Within HSE06 + spin-orbit coupling, the GaSb–GaSb₀.₆₂₅P₀.₃₇₅ heterointerface, coherently strained to (001)-oriented GaP₀.₁₈₇₅Sb₀.₈₁₂₅ is found to have an electron barrier from the first layer into the second of -0.202 eV, a hole barrier from the first layer into the second of 0.286 eV, a theoretical first layer's gap of 0.690 eV and a theoretical second layer's gap of 0.775 eV.

Cu₃Au₃Nb₂Te₈ (No. 160) (temperature: 300) was studied in Boltzmann equation in PET-MAD, on a structure that the potential relaxed and DFT didn't, where its mean lattice thermal conductivity at 300 K by the Boltzmann equation in a learned potential equals 1.98 W/(m K), its mean lattice thermal conductivity with one isotope of each element at 300 K by the Boltzmann equation in a learned potential equals 1.98 W/(m K), its mean width of the phonons, as a share of their frequency, at 300 K by the Boltzmann equation in a learned potential equals 2.36 %, its share of the lattice thermal conductivity that is tunnelling between modes at 300 K by the Boltzmann equation in a learned potential equals 3.15 %, its share of the heat-carrying phonons' scattering that is by four-phonon collisions at 300 K by the Boltzmann equation in a learned potential equals 13.8 % and its free path beyond which half of the heat is carried at 300 K by the Boltzmann equation in a learned potential equals 131.5 nm.

MgRh₂In₂ (No. 74) was studied in DFT-r2SCAN, where its interband ε2 (0.5 eV) equals 30, its interband ε2 (0.75 eV) equals 19, its interband ε2 (1 eV) equals 23, its interband ε2 (1.25 eV) equals 25, its interband ε2 (1.5 eV) equals 20 and its interband ε2 (2 eV) equals 11.

Within r²SCAN+rVV10, amorphous Si47B29Al16Ge8 oxide (remark: a learned potential made the glass; this method failed its lab check; its conductivities tend to be low) is found to have a Allen-Feldman thermal conductivity at 300 K of 0.738 W/(m K) and a thermal diffusivity at 300 K of 0.432 mm²/s.

WVTe₄ (No. 8) was studied in r²SCAN+rVV10, where its formation energy equals -0.23 eV/atom.

Within r²SCAN+rVV10, a film of Ho (101̄0) (P6₃/mmc) on BeTe (110) (F4̄3m) (remark: this method failed a lab check: work of separation) is found to have a work of separation of 1.41 J/m².

Within DFT-PBEsol, Pt4AgCu5 (P4/mmm) (remark: without LO-TO splitting) is found to have a highest zone-center phonon frequency of 237 cm-1.

BaPtZn (No. 194) was studied in OFR2, where its density of states within about 0.2 eV of the Fermi level equals 0.433 states/eV per atom.